## PtNaH3 (Pm-3m)
a learned potential, which relaxed it where DFT didn't results
MLIP-optimized volume: 9.13 Å³/atom
ΔEf (MLIP-only relaxation): -0.241 eV per atom
energy above the hull after geometry optimization with a machine-learning force field alone: 84 meV atom⁻¹

## NiLaSr2 (Cmcm)
a learned potential, which relaxed it where DFT didn't results
MLIP-optimized volume: 37.31 Å³/atom
ΔEf (MLIP-only relaxation): -0.109 eV per atom
energy above the hull after geometry optimization with a machine-learning force field alone: 39 meV atom⁻¹

## Al2Zn6Cd4Ba3 (I4/mmm)
the learned potential PET-MAD, at its own relaxed structure and not DFT's results
MLIP-optimized volume: 23.84 Å³/atom
ΔEf (MLIP-only relaxation): -0.276 eV per atom
energy above the hull after geometry optimization with a machine-learning force field alone: 29 meV atom⁻¹

## EuO3H5Cl (Pmn21)
the learned potential PET-OMATPES, at its own relaxed structure and not DFT's results
MLIP-optimized volume: 11.24 Å³/atom
ΔEf (MLIP-only relaxation): -1.477 eV per atom
energy above the hull after geometry optimization with a machine-learning force field alone: 59 meV atom⁻¹

## In2Sr3N (Pmmn)
a learned potential, which relaxed it where DFT didn't results
MLIP-optimized volume: 27.81 Å³/atom
ΔEf (MLIP-only relaxation): -0.531 eV per atom
energy above the hull after geometry optimization with a machine-learning force field alone: 51 meV atom⁻¹

## ZrLuH6 (Pm-3)
a learned potential, which relaxed it where DFT didn't results
MLIP-optimized volume: 7.30 Å³/atom
ΔEf (MLIP-only relaxation): -0.452 eV per atom
energy above the hull after geometry optimization with a machine-learning force field alone: 110 meV atom⁻¹

## Hf5Te3 (P63/mcm)
the learned potential PET-MAD, at its own relaxed structure and not DFT's results
MLIP-optimized volume: 21.90 Å³/atom
ΔEf (MLIP-only relaxation): -0.338 eV per atom
energy above the hull after geometry optimization with a machine-learning force field alone: 318 meV atom⁻¹

## Mo3LiC2O2 (P63/mmc)
the learned potential PET-MAD, at its own relaxed structure and not DFT's results
MLIP-optimized volume: 9.79 Å³/atom
ΔEf (MLIP-only relaxation): -1.132 eV per atom
energy above the hull after geometry optimization with a machine-learning force field alone: -16 meV atom⁻¹

## Pt4RbGe3 (P4/mmm)
a learned potential, which relaxed it where DFT didn't results
MLIP-optimized volume: 20.37 Å³/atom
ΔEf (MLIP-only relaxation): -0.355 eV per atom
energy above the hull after geometry optimization with a machine-learning force field alone: 48 meV atom⁻¹

## Na7Sb6S13 (R-3)
a learned potential, which relaxed it where DFT didn't results
MLIP-optimized volume: 22.35 Å³/atom
ΔEf (MLIP-only relaxation): -0.786 eV per atom
energy above the hull after geometry optimization with a machine-learning force field alone: 38 meV atom⁻¹

## Mn2O3 (C2/c)
a learned potential, which relaxed it where DFT didn't results
MLIP-optimized volume: 10.16 Å³/atom
ΔEf (MLIP-only relaxation): -2.002 eV per atom
energy above the hull after geometry optimization with a machine-learning force field alone: 37 meV atom⁻¹

## Ba2CuSi (P63/mmc)
a learned potential, which relaxed it where DFT didn't results
MLIP-optimized volume: 35.85 Å³/atom
ΔEf (MLIP-only relaxation): -0.274 eV per atom
energy above the hull after geometry optimization with a machine-learning force field alone: 28 meV atom⁻¹

## VBeLiO4 (Cc)
a learned potential, which relaxed it where DFT didn't results
MLIP-optimized volume: 9.81 Å³/atom
ΔEf (MLIP-only relaxation): -2.567 eV per atom
energy above the hull after geometry optimization with a machine-learning force field alone: 77 meV atom⁻¹

## Ti2Si2SbTe (P4mm)
a learned potential, which relaxed it where DFT didn't results
MLIP-optimized volume: 17.88 Å³/atom
ΔEf (MLIP-only relaxation): -0.544 eV per atom
energy above the hull after geometry optimization with a machine-learning force field alone: 20 meV atom⁻¹

## HfNiRh6 (P4/mmm)
the learned potential PET-OMATPES, at its own relaxed structure and not DFT's results
MLIP-optimized volume: 14.12 Å³/atom
ΔEf (MLIP-only relaxation): -0.356 eV per atom
energy above the hull after geometry optimization with a machine-learning force field alone: 47 meV atom⁻¹

## ScBiO3 (R-3c)
the learned potential PET-MAD, at its own relaxed structure and not DFT's results
MLIP-optimized volume: 13.12 Å³/atom
ΔEf (MLIP-only relaxation): -2.474 eV per atom
energy above the hull after geometry optimization with a machine-learning force field alone: 106 meV atom⁻¹

## Li2LaTa2O7 (I4mm)
a learned potential, which relaxed it where DFT didn't results
MLIP-optimized volume: 13.17 Å³/atom
ΔEf (MLIP-only relaxation): -2.871 eV per atom
energy above the hull after geometry optimization with a machine-learning force field alone: 271 meV atom⁻¹

## PbZnPt6 (Fm-3m)
a learned potential, which relaxed it where DFT didn't results
MLIP-optimized volume: 15.55 Å³/atom
ΔEf (MLIP-only relaxation): -0.204 eV per atom
energy above the hull after geometry optimization with a machine-learning force field alone: 39 meV atom⁻¹

## Au2SrSi2 (I4/mmm)
a learned potential, which relaxed it where DFT didn't results
MLIP-optimized volume: 19.99 Å³/atom
ΔEf (MLIP-only relaxation): -0.360 eV per atom
energy above the hull after geometry optimization with a machine-learning force field alone: 95 meV atom⁻¹

## YZr2S3 (P63/mmc)
a learned potential, which relaxed it where DFT didn't results
MLIP-optimized volume: 18.37 Å³/atom
ΔEf (MLIP-only relaxation): -1.859 eV per atom
energy above the hull after geometry optimization with a machine-learning force field alone: 162 meV atom⁻¹

## Ir2BaP2 (I4/mmm)
the learned potential PET-MAD, at its own relaxed structure and not DFT's results
MLIP-optimized volume: 20.08 Å³/atom
ΔEf (MLIP-only relaxation): -0.991 eV per atom
energy above the hull after geometry optimization with a machine-learning force field alone: 38 meV atom⁻¹

## Cu5K3Se4 (I-4)
a learned potential, which relaxed it where DFT didn't results
MLIP-optimized volume: 24.12 Å³/atom
ΔEf (MLIP-only relaxation): -0.594 eV per atom
energy above the hull after geometry optimization with a machine-learning force field alone: 113 meV atom⁻¹

## Nb2Zr3Si3B (P63/mcm)
a learned potential, which relaxed it where DFT didn't results
MLIP-optimized volume: 16.04 Å³/atom
ΔEf (MLIP-only relaxation): -0.865 eV per atom
energy above the hull after geometry optimization with a machine-learning force field alone: 45 meV atom⁻¹

## CaNa2Cl4 (Imma)
the learned potential PET-MAD, at its own relaxed structure and not DFT's results
MLIP-optimized volume: 27.36 Å³/atom
ΔEf (MLIP-only relaxation): -2.364 eV per atom
energy above the hull after geometry optimization with a machine-learning force field alone: 13 meV atom⁻¹